First-principles data

C4H2ClF6N3O [P-1] by r2SCAN+rVV10 shifted to the HSE06 gap → direct absorption edge (α = 1 μm⁻¹) 4.46 eV, calculated excess of the optical onset over the energy gap 0.00 eV, direct absorption edge (α = 10 μm⁻¹) 4.46 eV, direct absorption coefficient at 589 nm 0.00 per μm, ideal PCE at 0.5 μm absorber thickness (direct transitions only) 0.0 %
PbAl2Cl8 [C2/c] by r2SCAN shifted to the HSE06 gap+SOC → direct absorption edge (α = 1 μm⁻¹) 4.49 eV, calculated excess of the optical onset over the energy gap 0.03 eV, direct absorption edge (α = 10 μm⁻¹) 4.63 eV, direct absorption coefficient at 589 nm 0.00 per μm, ideal PCE at 0.5 μm absorber thickness (direct transitions only) 0.0 %